Calculated properties

KCoF3 in P4/mmm by DFT-PBEsol → total magnetic moment 0.00 μB/formula unit
rhombohedral B2EuHfO6 in No. 148 by DFT-r2SCAN (remark: the magnetic order is undecided) → total magnetic moment 7.0 μB/formula unit
triclinic AlCl4Sb2Se2 in No. 2 by r²SCAN+rVV10 → total magnetic moment 0.00 μB/formula unit
monoclinic GaI3Li in No. 11 by DFT-r2SCAN → total magnetic moment 0.00 μB/formula unit
cubic GaNiSn in No. 216 by r²SCAN+rVV10 → total magnetic moment 0.00 μB/formula unit
rhombohedral AlO6Sc3 in No. 148 by DFT-r2SCAN → total magnetic moment 0.00 μB/formula unit
Li7Pr2C in C2/m by r²SCAN+rVV10 (remark: 4f moments left out) → total magnetic moment 0.00 μB/formula unit
orthorhombic AlOZr3 in No. 63 by r²SCAN+rVV10 → total magnetic moment 0.00 μB/formula unit
orthorhombic BaKLaO5Si in No. 46 by DFT-r2SCAN → total magnetic moment 0.00 μB/formula unit
rhombohedral Be3BiHf2 in No. 166 by r²SCAN+rVV10 → total magnetic moment 0.00 μB/formula unit
tetragonal Br7Nb3 in No. 139 by r²SCAN+D4 → total magnetic moment 0.00 μB/formula unit
half-Heusler AgAsMg by HSEsol → total magnetic moment 0.00 μB/formula unit
monoclinic FeHNiO6Te in No. 4 by r²SCAN+U → total magnetic moment 0.00 μB/formula unit
Sr2FeReO6 in I4/m by DFT-r2SCAN → total magnetic moment 3.0 μB/formula unit
tetragonal CdCs2Tl7 in No. 99 by DFT-r2SCAN → total magnetic moment 0.00 μB/formula unit
tetragonal BaIn2Mn2 in No. 139 by PBEsol+SOC → total magnetic moment 0.00 μB/formula unit
gamma′-Fe4N in Pm-3m by optB88-vdW → total magnetic moment 9.79 μB/formula unit
cubic ReSi7 in No. 215 by DFT-r2SCAN → total magnetic moment 0.99 μB/formula unit
half-Heusler CoMnSb in No. 216 by optB86b-vdW → total magnetic moment 3.00 μB/formula unit
trigonal LiO6PoSb in No. 149 by vdW-DF-cx → total magnetic moment 0.00 μB/formula unit
Na3UPu2S6 in C2/m by DFT-r2SCAN → total magnetic moment 13.00 μB/formula unit
Pb2Cu4CdZnS8 in P-42m by DFT-r2SCAN → total magnetic moment 0.00 μB/formula unit
rhombohedral La7Mg2N8 in No. 166 by DFT-r2SCAN → total magnetic moment 0.00 μB/formula unit
Ag3PtSbTe4 in Pc by r²SCAN+rVV10 → total magnetic moment 0.00 μB/formula unit